Formula & Space group & expt. & Functional & Result \\
\hline
nickel indium antimonide (Ni$_4$InSb) & Cmcm & - & r2SCAN meta-GGA & ε′(633 nm) -7.9; imaginary part of the dielectric function at 633 nm 19 \\
intermetallic Ti$_2$Rh & C2/m & Ti2Rh (phase not stated): density = 6.76 g/cm³ & r2SCAN meta-GGA & ρ 7.084 g/cm3; average nearest-neighbour interatomic distance 2.599 Å; lattice parameter a 9.911 Å; unit-cell edge length b 3.126 Å; cell length c 6.235 Å; β angle of the conventional unit cell 105.4 degrees \\